C13H10ClNO (space group #2) by r2SCAN+rVV10 -> electron mass (at 10° from the normal to the bc plane) 2.9 m_e, electron mass (at 14° from [011]) 11 m_e, electron mass (at 18° from [1−11]) 22 m_e
C6H12CaN4O9S2 (space group #2) by r2SCAN+rVV10 -> electron mass (along a) 2.5 m_e, electron mass (along c) 15 m_e
BrClINbO (space group #5) by r2SCAN+rVV10 -> electron mass (at 12° from c) 4.8 m_e, electron mass (along b) 8.1 m_e, electron mass (at 12° from the normal to the bc plane) 9.8 m_e
Cl6MnSc (space group #5) by r2SCAN+U+rVV10 -> electron mass (at 7° from [101]) 2.3 m_e, electron mass (along b) 3.5 m_e, electron mass (at 7° from [10−1]) 3.7 m_e
C10H4F2O2S (space group #62) by r2SCAN+rVV10 -> electron mass (along c) 1.6 m_e, electron mass (along a) 10 m_e, electron mass (along b) 13 m_e
BaCa2SrTe4 (space group #10) by r2SCAN+rVV10 -> electron mass (at 13° from [10−1]) 0.38 m_e, electron mass (at 13° from [101]) 0.40 m_e, electron mass (along b) 0.41 m_e
GeRb2Te4U (space group #10) by r2SCAN+rVV10 -> electron mass (along b) 2.8 m_e, electron mass (at 2° from [10−1]) 10 m_e
InSiPo (space group R-3m) by r2SCAN+rVV10 -> electron mass (in the ab plane) 0.093 m_e, electron mass (along c) 1.2 m_e